Compound, Space group, Theory, Result
CoCuBi, F-43m, DFT (r2SCAN), volume of the unit cell 237.8 Å³; number of formula units Z 4
PtRh₃Al₄, No. 229, DFT (LDA), volume of the unit cell (16 atoms) 210.3 Å³
CO2-III, Cmce, r2SCAN+D4, volume of the unit cell 167.8 Å³; number of formula units Z 4
Fe₆Co₆PtNi, No. 99, MACE-MPA-0 (machine-learned potential), volume of the unit cell 167.1 Å³; number of formula units Z 1
anti-K2NiF4-type Ba₄Sb₂O, -, DFT-PBE, volume of the unit cell (14 atoms) 514.6 Å³
NaAgNb₂O₆, No. 146, SevenNet-l3i5 (machine-learned potential), "volume of the unit cell (hexagonal axes, 30 atoms) 381.9 Å³; volume per atom 12.73 Å³"
Ca3NiIn3Ge2, P-62m, PET-OMat-S (machine-learned potential), volume of the unit cell (Z = 1) 207.5 Å³
Ca2MgZnAs2Se, R3m, DFT (r2SCAN), "volume of the unit cell (hexagonal axes, Z = 3) 486.6 Å³"